r²SCAN+rVV10 run on BeS(110) [F-43m] with a HfO2(001) [Pbca] overlayer finished: separation work = 1.54 J/m², d_min (film–substrate) = 1.56 Å, interfacial dipole = -0.66 eV
r²SCAN+rVV10 run on SrSn2As2(0001) [R-3m] with a Sb(0001) [R-3m] overlayer finished: separation work = 0.601 J/m², d_min (film–substrate) = 3.34 Å, contact potential difference Φ(Sb) − Φ(SrSn2As2) = 0.284 eV
r²SCAN+rVV10 run on MoSe2(0001) [P63/mmc] with a HgF2(100) [Fm-3m] overlayer, lattice match 2 finished: separation work = 0.388 J/m², d_min (film–substrate) = 2.95 Å
r²SCAN+rVV10 run on ZnSiO3(110) [C2/c] with a Mo(110) [Im-3m] overlayer (remark: this method failed a lab check: work of separation) finished: separation work = 1.95 J/m²
r²SCAN+rVV10 run on Au(001) on ZrN(110) (rock salt structure) finished: ideal work of separation (W_sep) = 2.73 J/m², interfacial work of adhesion (bounded above by 2γ of the metal) = 2.73 J/m², contact angle = 16.8 deg, interfacial separation = 2.28 Å
r²SCAN+rVV10 run on MgF2(110) [P42/mnm] with a RuSb2(010) [Pnnm] overlayer finished: separation work = 0.28 J/m², d_min (film–substrate) = 2.41 Å, interfacial dipole = 0.18 eV
r²SCAN+rVV10 run on I4/mmm SrO2(001) on Pm-3m BaSnO3(100) finished: separation work = 0.921 J/m², d_min (film–substrate) = 2.17 Å, interfacial dipole = -0.369 eV
r²SCAN+rVV10 run on BaSnO3(110) [Pm-3m] with an YSF(10-10) [P63/mmc] overlayer, lattice match 2 finished: separation work = 1.53 J/m², d_min (film–substrate) = 2.22 Å, interfacial dipole = 0.734 eV
r²SCAN+rVV10 run on CuBr(110) [F-43m] with a ZnSnAs2(110) [I-42d] overlayer finished: separation work = 0.85 J/m², closest approach of atoms across the junction = 2.28 Å, interfacial dipole = -0.19 eV
r²SCAN+rVV10 run on VFeSb(110) [F-43m] with a NiSb2(110) [Pnnm] overlayer (remark: this method failed a lab check: work of separation) finished: separation work = 2.24 J/m²
r²SCAN+rVV10 run on Si2CN4(100) [Aea2] with a W(100) [Im-3m] overlayer (remark: this method failed a lab check: work of separation) finished: separation work = 2.60 J/m²
r²SCAN+rVV10 run on YP(100) [Fm-3m] with an YB12(100) [Fm-3m] overlayer finished: separation work = 2.08 J/m², d_min (film–substrate) = 1.99 Å, contact potential difference Φ(YB12) − Φ(YP) = 0.834 eV